DFT results

r2SCAN+rVV10 with HSE06 band edges run on zinc-blende BeTe(110)/tetragonal ZnGeAs2(110) heterostructure, coincidence cell 4 (remark: this method missed its lab check) finished: VBM of BeTe relative to ZnGeAs2 = -0.45 eV, CBM of BeTe relative to ZnGeAs2 = 0.91 eV
r2SCAN+rVV10 with HSE06 band edges run on hexagonal Ba4Ta2O9(10-12)/orthorhombic AgCu2PS4(110) heterostructure finished: VBM of Ba4Ta2O9 relative to AgCu2PS4 = -0.755 eV, CBM of Ba4Ta2O9 relative to AgCu2PS4 = 2.35 eV
r2SCAN+rVV10 with HSE06 band edges run on rhombohedral Sb2Te3(0001)/α-SrTa2O6(101) heterostructure finished: VBM of Sb2Te3 relative to SrTa2O6 = 2.10 eV, CBM of Sb2Te3 relative to SrTa2O6 = -2.49 eV
r2SCAN+rVV10 with HSE06 band edges run on cubic GaSb(111)A/corundum-type Mg4Nb2O9(0001) heterostructure finished: VBM of GaSb relative to Mg4Nb2O9 = 4.13 eV, CBM of GaSb relative to Mg4Nb2O9 = -0.50 eV
r2SCAN+rVV10 with HSE06 band edges run on rock-salt MgO(100)/tetragonal CaO2(001) heterostructure finished: VBM of MgO relative to CaO2 = 0.0812 eV, CBM of MgO relative to CaO2 = 1.66 eV
r2SCAN+rVV10 with HSE06 band edges run on tetragonal BaHfN2(001)/tetragonal BaCu2O2(001) heterostructure finished: VBM of BaHfN2 relative to BaCu2O2 = 0.587 eV, CBM of BaHfN2 relative to BaCu2O2 = 0.145 eV
r2SCAN+rVV10 with HSE06 band edges run on monoclinic CaGa4O7(20-1)/cubic Mg2Ge(111) heterostructure finished: VBM of CaGa4O7 relative to Mg2Ge = -3.91 eV, CBM of CaGa4O7 relative to Mg2Ge = 0.15 eV
r2SCAN+rVV10 with HSE06 band edges run on tetragonal ZnF2(100)/cubic Si(100) heterostructure, coincidence cell 3 finished: VBM of ZnF2 relative to Si = -5.16 eV, CBM of ZnF2 relative to Si = -0.118 eV